Calculated properties

[r2SCAN] Y2PdGa10 (I4/mmm): interband imaginary permittivity ε″ at 3 eV = 20, interband imaginary permittivity ε″ at 5 eV = 6.7
[r2SCAN] Zr7Ir3 (P63mc): interband imaginary permittivity ε″ at 0.5 eV = 107, interband imaginary permittivity ε″ at 0.75 eV = 72, interband imaginary permittivity ε″ at 1 eV = 48, interband imaginary permittivity ε″ at 1.25 eV = 34, interband imaginary permittivity ε″ at 1.5 eV = 30, interband imaginary permittivity ε″ at 2 eV = 23
[r2SCAN] Pd5SbP (P4/mmm): interband imaginary permittivity ε″ at 3 eV = 13, interband imaginary permittivity ε″ at 5 eV = 6.7
[r2SCAN] V4W3Ru (Pmmm): interband imaginary permittivity ε″ at 3 eV = 24, interband imaginary permittivity ε″ at 5 eV = 17